Simulation summary

With HSE06 hybrid DFT, we obtain for Fe₄PtPdNi₂ [Cmmm] (remark: another spin order may be lower) a net magnetic moment of 14.70 μB/formula unit.